Calculated properties

BaZr(BO3)2 (R-3) was studied in r²SCAN, where its total magnetic moment equals 0.00 μB/formula unit.